First-principles data

Cu2FeGa in P4/mmm / r2SCAN / real part of the dielectric function at 633 nm -14 / imaginary part of the relative permittivity at 633 nm 37
AlGaPSb in No. 26, on the lattice of GaAlAsSb / HSE06 / lowest zone-centre optic mode frequency (negative when imaginary) 62.51 1/cm
AlCu₂Pt₆ in No. 136 / r2SCAN / unscreened plasma frequency 3.99 eV / square root of the mean-square Fermi velocity 4.11 ×10⁵ m/s / product of resistivity and mean free path 14.2 ×10⁻¹⁶ Ω m² / lowest free-carrier plasma energy 3.90 eV / maximum Drude plasma frequency 4.04 eV / ρλ product along the best axis 13.7 ×10⁻¹⁶ Ω m²
GaInZn in No. 12 / r2SCAN / electric field gradient Vzz at Zn -1.78 ×10²¹ V/m² / electric field gradient asymmetry η at the zinc nucleus 0.04 / absolute value of the nuclear quadrupole coupling constant of zinc 5.26 MHz / max. NQR freq. (Zn) 1.58 MHz / electric field gradient Vzz at In 9.09 ×10²¹ V/m² / electric field gradient asymmetry η at the indium nucleus 0.93
HgCs₂ClBr₃ in No. 71, -0.5% biaxial strain in the (100) plane / r2SCAN (remark: without LO-TO splitting) / ω_max(Γ) 174 1/cm
Zn₃MgSe₂Te₂ in No. 38 / LDA / average volume per atom 26 Å³/atom
Ni₅NbTi₆ in No. 65 / r2SCAN / PDOS(EF) of titanium 3d orbitals per eV per atom of Ti 1.03 / PDOS(EF) of niobium 4d orbitals per eV per atom of Nb 0.34 / PDOS(EF) of nickel 3d orbitals per eV per atom of Ni 0.55
SrBa₈B₆N₁₂ in No. 221, electrons / r2SCAN with spin–orbit coupling / maximum power factor per unit relaxation time (PF/τ) at 300 K 11 ×10¹⁰ W/(m K² s) / maximum power factor per unit relaxation time (PF/τ) at 600 K 30 ×10¹⁰ W/(m K² s) / maximum power factor per unit relaxation time (PF/τ) at 900 K 52 ×10¹⁰ W/(m K² s)
Ac₄LaN₅ in No. 79 / r2SCAN / electric field gradient Vzz at La 11.2 ×10²¹ V/m² / electric field gradient asymmetry η at the lanthanum nucleus 0.00 / absolute value of the nuclear quadrupole coupling constant of lanthanum 55.7 MHz / max. NQR freq. (La) 11.9 MHz / electric field gradient Vzz at Ac 16.3 ×10²¹ V/m² / electric field gradient asymmetry η at the actinium nucleus 0.30
barium hexafluoronickelate(IV) in No. 166, +2% uniaxial strain along [1-100], other dimensions held / r2SCAN / lowest zone-centre optic mode frequency (negative when imaginary) -31.27 1/cm / ⟨ε∞⟩ 2.840 / orientationally averaged refractive index in the long-wavelength limit 1.685
Sc2Rh4ZnAl in P4/mmm / r2SCAN / product of resistivity and electron mean free path along the least favourable axis 15.0 ×10⁻¹⁶ Ω m²
K2LiIrH6 in P-3m1 / r2SCAN / average volume per atom 14 Å³/atom
Ti₃Al₂O₅ in No. 2 / r2SCAN+U / energy relative to competing phases 85 meV atom⁻¹
Au₃Sr in No. 166, (112̄0) surface plane, 4.7 Å film / r2SCAN+SOC / electronic DOS in a window of about ±0.2 eV centered on the Fermi energy 0.268 states/eV per atom
Pd2PtTe6 in C2/m / HSE06 / calculated band gap 0.0 eV
Ir₃Hf₂Mg in No. 123 / r2SCAN / volume-normalised absorption cross-section of a small spherical particle in water over 400–700 nm 16 μm²/μm³ / volume-normalised absorption cross-section of a small spherical particle in water over 700–1350 nm 4.9 μm²/μm³